Compound	Space group	Functional	Result
A-site-ordered spinel LiInCr4S8	-	r²SCAN	magnetisation 0.53 T
La2CoRu3	R-3m	r²SCAN	magnetisation 0.089 T; spin polarisation at Fermi level -34 %